Calculated properties

formula & space group & system & theory & result \\
\hline
O1-NiO2 & P-3m1 & Cr replacing Ni, 1/9 substitution & DFT (LDA) & net spin magnetization integrated over the cell 2 Bohr magnetons; largest single-site spin moment (m_max) 1.885 Bohr magnetons \\
C4N5S3 & P-1 & -1% isotropic strain within the (100) plane & rVV10 & average DOS within approximately ±0.4 eV of the Fermi level 0.188 states/eV per atom; strain energy 0.339 meV/atom; average of the two in-plane principal stresses (tension taken as positive) -0.343 GPa \\
HfAl2 & I41/amd & - & DFT-r2SCAN & unscreened Drude plasma frequency ħω_p 3.91 eV; lowest bare plasma energy over all polarisations 3.14 eV; lowest-energy plasmon 16.60 eV; solar absorptance αs (opaque) 41 %; visible light transmittance of a 10 nm film 20 %; hyperbolic bandwidth 0.00 eV \\
Mg6CuAg5 & Cmmm & - & DFT-r2SCAN & imaginary part of the interband dielectric function at 0.5 eV 22; imaginary part of the interband dielectric function at 0.75 eV 22; imaginary part of the interband dielectric function at 1 eV 9.5; imaginary part of the interband dielectric function at 1.25 eV 8.3; imaginary part of the interband dielectric function at 1.5 eV 10; imaginary part of the interband dielectric function at 2 eV 20 \\
CeHfTi2O8 & I-4 & - & r2SCAN shifted to the HSE06 gap & photon energy hν at the 1 per micron onset of direct absorption 3.57 eV; calculated offset of the absorption onset above the band gap 0.06 eV; photon energy hν at the 10 per micron onset of direct absorption 3.68 eV; α_direct at λ = 589 nm 0.00 per μm; ideal solar cell efficiency for a 0.5 μm thick absorber with direct absorption only 1.0 % \\
Y8CuAl2 & C2/m & - & DFT-r2SCAN & average net Bader charge per Y atom 0.95 e; average net Bader charge per Cu atom -2.58 e; average net Bader charge per Al atom -2.53 e \\
Mn2Zn & I4/mmm & - & DFT-r2SCAN & partial DOS of Mn 3d states at EF per eV and Mn atom 0.61; partial DOS of Zn 3d states at EF per eV and Zn atom 0.012 \\
Ca3Pt2P3 & Cmcm & - & DFT-r2SCAN & ratio of absorption cross-section to particle volume for a small sphere suspended in water at wavelengths of 400 to 700 nm 13 μm²/μm³; ratio of absorption cross-section to particle volume for a small sphere suspended in water at wavelengths of 700 to 1350 nm 7.3 μm²/μm³ \\